Computed values

Compound; Space group; Method; Result
TaRh6Sn; P4/mmm; r2SCAN; states at Fermi level with spin-orbit coupling 0.54 per eV per atom
ScHf3Al8; R3m; r2SCAN; "states at Fermi level with spin-orbit coupling 0.36 per eV per atom; cohesive energy with spin-orbit coupling 4.75 eV/atom"
PtCu4Ga; P-3m1; r2SCAN; states at Fermi level with spin-orbit coupling 0.33 per eV per atom
Nb12PtSn3; Pmmm, no. 47; r2SCAN; states at Fermi level with spin-orbit coupling 1.03 per eV per atom
Fe2Pt8In; C2/m; r2SCAN; states at Fermi level with spin-orbit coupling 0.65 per eV per atom
BiZr4Te3; Pmmn; r2SCAN+rVV10; states at Fermi level with spin-orbit coupling 0.60 per eV per atom
NiSi3Th; Cmmm, no. 65; r2SCAN; states at Fermi level with spin-orbit coupling 0.28 per eV per atom
CoHfP; P21/m, no. 11; r2SCAN; "states at Fermi level with spin-orbit coupling 0.31 per eV per atom; cohesive energy with spin-orbit coupling 5.74 eV/atom"
Hf4ScZr4; I4/mmm, no. 139; r2SCAN; "states at Fermi level with spin-orbit coupling 1.36 per eV per atom; cohesive energy with spin-orbit coupling 5.54 eV/atom"
Sr2Rh5Sn4; Fmmm; r2SCAN; states at Fermi level with spin-orbit coupling 0.47 per eV per atom
LaAu6; C2/c; r2SCAN; states at Fermi level with spin-orbit coupling 0.37 per eV per atom
Ca2Ge4NiPt3; P-4m2, no. 115; r2SCAN; states at Fermi level with spin-orbit coupling 0.45 per eV per atom
ordered IrGe0.75Si0.25; Pm, no. 6; r2SCAN; states at Fermi level with spin-orbit coupling 0.55 per eV per atom
Zr2Pt2Au; P4/mbm; r2SCAN; states at Fermi level with spin-orbit coupling 0.58 per eV per atom
In9S17Sn4; Pbam, no. 55; r2SCAN; states at Fermi level with spin-orbit coupling 0.08 per eV per atom
Ba2O4Sb; I4/mmm, no. 139; r2SCAN; states at Fermi level with spin-orbit coupling 0.09 per eV per atom